First-principles data

Task: estimate the PET-OMAD-S (machine-learned potential) result for Mg₃MoP₄ in Pmn2₁, orthorhombic (+0.5% uniaxial deformation along [100]).
Answer: lowest optical phonon frequency at Γ (imaginary shown as negative) 48.93 cm-1

Task: estimate the SevenNet-l3i5 (machine-learned potential) result for TaVSi₃C₅ in Cm, monoclinic.
Answer: lowest optical phonon frequency at Γ (imaginary shown as negative) 99.27 cm-1

Q: What does LDA give for CsRbPtH2 in R3m?
A: The lowest optical phonon frequency at Γ (imaginary shown as negative) is 55.16 cm-1, the average electronic part of the relative permittivity is 3.671, the static refractive index n(0) averaged over directions is 1.916 and the birefringence n_∥ − n_⊥ relative to the optic axis is -0.086.

Q: What does PET-OMAD-S (machine-learned potential) give for WNbGe₂ in P6̄m2, hexagonal?
A: The lowest optical phonon frequency at Γ (imaginary shown as negative) is 155.0 cm-1.

Q: What does PET-OMAD-S (machine-learned potential) give for ScC₂ in P6/mmm, hexagonal (in the unit cell of ScB₂)?
A: The lowest optical phonon frequency at Γ (imaginary shown as negative) is -246.4 cm-1.

Q: What does PET-MAD-S 1.6+D3(BJ) (machine-learned potential) give for SiF₄ in I4̄3m, cubic?
A: The lowest optical phonon frequency at Γ (imaginary shown as negative) is 111.4 cm-1.

Task: estimate the HISS result for beta-PdCu ((111) plane strained biaxially by -1.5%).
Answer: lowest optical phonon frequency at Γ (imaginary shown as negative) 203.6 cm-1

Task: estimate the PBEsol result for SrSiN2 in I-42d.
Answer: lowest optical phonon frequency at Γ (imaginary shown as negative) 139.8 cm-1, average electronic part of the relative permittivity 5.195, static refractive index n(0) averaged over directions 2.279 and birefringence n_∥ − n_⊥ relative to the optic axis -0.080